DFT results

Q: What does hybrid DFT (HSE06) give for In2VCl2F2 in No. 12?
A: The calculated band gap is 1.9 eV.

Q: What does r2SCAN+rVV10 give for Fr2CdTe2 in Ibam?
A: The E_f is -1.0 eV per atom.

Q: What does r2SCAN+rVV10 give for Sc3PS3 in No. 221?
A: The E_f is -2.0 eV per atom.

Q: What does r2SCAN+rVV10 give for strontium indium sulfide (SrIn2S4) in No. 66?
A: The upper limit of the phonon spectrum is 373 1/cm, the mean vibrational frequency is 184 1/cm, the Debye temperature from the first moment of the phonon density of states is 352 K, the widest gap in the phonon density of states is 0 1/cm, the zero-point energy is 34.2 meV per atom and the constant-volume specific heat capacity at 298 K is 0.361 kJ/(kg K).

Q: What does r2SCAN+D3(BJ) give for Sb2SSe2 in No. 160?
A: The hole conductivity effective mass (directional harmonic mean) is 0.699 m₀.

Q: What does DFT (r2SCAN) give for TaNbVRh in No. 99?
A: The Im ε_inter at ħω = 0.5 eV is 75, the Im ε_inter at ħω = 0.75 eV is 70, the Im ε_inter at ħω = 1 eV is 57, the Im ε_inter at ħω = 1.25 eV is 51, the Im ε_inter at ħω = 1.5 eV is 39 and the Im ε_inter at ħω = 2 eV is 30.

Q: What does r2SCAN+rVV10 give for cubic GaSb(110) deposited on cubic Mg2Sn(111)?
A: The ideal work of separation is 0.550 J/m^2, the minimum atom–atom distance between film and substrate is 2.74 Å and the interfacial dipole energy is 1.18 eV.

Q: What does r2SCAN+rVV10 give for rhombohedral NaInSe2(01-12) deposited on tetragonal Cu2ZnSnS4(001)?
A: The ideal work of separation is 0.651 J/m^2, the minimum atom–atom distance between film and substrate is 2.49 Å and the interfacial dipole energy is -0.350 eV.

Q: What does optB86b-vdW give for Cd4SnS4Te in R3m (remark: doubtful: it includes the strain energy of another functional's geometry)?
A: The E_f is -0.5 eV per atom.

Q: What does DFT (PBEsol) give for RuPt in No. 164 (lattice fixed to that of RuNi)?
A: The room-temperature resistivity is 10 μΩ cm.

Task: estimate the r2SCAN+rVV10 with HSE06 band edges result for a cubic VFeSb(100)/cubic NiO(100) junction.
Answer: valence band discontinuity ΔEv (positive if higher in VFeSb) 1.18 eV and conduction band discontinuity ΔEc (positive if higher in VFeSb) -2.00 eV

Task: estimate the DFT (r2SCAN) result for ScNi4Cu2 in I4/mmm.
Answer: C11 222 GPa, C12 163 GPa, C13 120 GPa, C33 279 GPa, C44 52.5 GPa and C66 78.6 GPa

Q: What does DFT (r2SCAN) give for LuIrCu in Imma?
A: The Fermi velocity (RMS average) is 4.50 10⁵ m/s, the plasma frequency for light polarized along a is 4.26 eV, the plasma frequency along the b axis is 3.90 eV and the plasma frequency along the c axis is 3.88 eV.

Task: estimate the rVV10 result for SeTe2 in No. 1 (remark: without LO-TO splitting).
Answer: highest phonon wavenumber at q = 0 (without LO–TO splitting) 156 1/cm

Q: What does r2SCAN+rVV10 with HSE06 band edges give for orthorhombic ScAlN2(110) [wurtzite (10-10)] contacted by cubic CoSi2(111) (remark: this method failed a lab check: a barrier's change between two metals on one substrate)?
A: The Schottky barrier to the conduction band is 1.44 eV and the Schottky barrier to the valence band is 2.77 eV.

Q: What does DFT (r2SCAN) give for FeRuSi2 in No. 123?
A: The calculated band gap is 0.0 eV.